C3 Mg2 N7 Sc2 Zr6 (space group Pmmm, orthorhombic); r2SCAN; net magnetic moment: 0.00 μB/formula unit